First-principles data

Cu2GeS3 in Imm2, S-site N, site 2b at 0 0.5 0.26, in the growth that favours it most / r2SCAN with HSE06 band edges / formation energy (charge 0, Fermi level at VBM) 2.48 eV / formation energy (charge -1, Fermi level at VBM) 2.52 eV
MnCeNa2Se4 in P2/m / HSE / calculated smallest valence-to-conduction band separation at the same k-point 1.27 eV
K2CaCeF8 in I-4m2 / r²SCAN / V_zz(F) 4.30 ×10²¹ V/m² / EFG asymmetry (F) 0.14
Al9Mn3Y in C2/m / SevenNet-0 (machine-learned potential) (remark: without LO-TO splitting) / highest optical phonon frequency at Γ 349 cm⁻¹
NiGe(010)/Ge(001) interface with Te substituted for Ge, 1.55×10¹⁴ per cm² / HSE (remark: a lone dopant may differ; an idealized interface; the same calculation in r2SCAN failed its lab check) / relative energy when substituting for Ge in the bulk-like region of Ge (main interface site = 0) 1.36 eV / dopant energy on the Ge lattice site in the third Ge atomic layer from the interface, relative to the primary interface site 0.48 eV / energy for Ge-site substitution in the second atomic layer of Ge with respect to the main interfacial site 0.00 eV / relative energy E_rel on a lattice site in the 1st atomic plane of Ge (main interface site taken as zero) 0.06 eV / substitutional impurity energy on the germanium site in the bulk region of NiGe, referenced to the principal interface site 0.49 eV
Ga3Y2La3O12 in Ia-3d, at 600 K / r²SCAN / κ_lat 2.6 W m⁻¹ K⁻¹ / lattice thermal conductivity κ_pure of isotopically pure material 2.7 W m⁻¹ K⁻¹ / κ_ph with boundary scattering for 100 nm grains 2.0 W m⁻¹ K⁻¹ / phonon thermal diffusivity 0.93 mm²/s / volumetric specific heat at constant volume 2.76 MJ/(m³ K) / anharmonic phonon line width in % of frequency (heat-capacity-weighted average) 3.8
ZnZr3O(110) surface in Cmcm, 12.9 Å film / HSE / workfunction 3.41 eV
Al2GaN3 in Cm, Ga-site Si, site 2a at 0 0 0, in the growth that favours it most / r2SCAN with HSE06 band edges / formation energy (charge +1, Fermi level at VBM) -2.73 eV / formation energy (charge 0, Fermi level at VBM) 1.91 eV
Na2TlPuF6 in R3 / HSE / calculated VBM–CBM gap 3.79 eV
AlCdCl4 in P-1 / r2SCAN+rVV10 / hole effective mass at 30° from the normal to the ac plane 4.1 m_0 / effective mass of holes at 21° to the a-axis 6.8 m_0 / effective mass of holes at an angle of 2° to [1−1−1] 12 m_0
ZnPd2Y6 in Immm / r²SCAN / nearest-neighbour spacing d(Pd–Pd) 2.71 Å / Y–Pd nearest-neighbor distance 2.76 Å / Y–Zn nearest-neighbor distance 3.06 Å
RhV in P2/m, -1% biaxial strain in the (001) plane / GGA-PBEsol / DOS near E_F (about ±0.2 eV) 0.714 states/eV per atom / strain energy E_s 4.048 meV per atom / mean in-plane stress (negative in compression) -5.038 GPa
CuGa3Bi2Te2 in P-4m2 / PET-MAD-S 1.6 (machine-learned potential) / formation energy per atom -0.18 eV/atom
In2ZnGeO6 in R3 / r²SCAN / K/G 2.33 / longitudinal wave velocity 5.89 km s⁻¹ / v_t 3.08 km s⁻¹ / average sound velocity 3.44 km s⁻¹ / characteristic Debye temperature Θ 458 K / minimum phonon thermal conductivity 1.3 W m⁻¹ K⁻¹
Bi2TeO6 in P2_1/c, Te vacancy defect, in equilibrium with the phases into which the crystal would decompose / r2SCAN with HSE06 band edges / formation energy (charge +1, Fermi level at VBM) 2.90 eV / formation energy (charge -1, Fermi level at VBM) 6.77 eV / formation energy (charge -2, Fermi level at VBM) 8.51 eV / formation energy (charge -3, Fermi level at VBM) 10.66 eV
SrBa2Na3As2P in Amm2 / r2SCAN+rVV10 / formation energy per atom -1.04 eV/atom